Compound  Functional  Work of adhesion W_adh for rigid separation [J/m2]  Interface distance d [Å]  Contact work function [eV]  Vacuum level (VL) shift due to the added sheet [eV]
monolayer arsenene on a TaS2 electrode  r2SCAN+rVV10  0.281  3.29  6.11  -0.600
monolayer Bi2Se3 on an In(001) electrode  r2SCAN+rVV10  0.443  2.986  4.035  0.553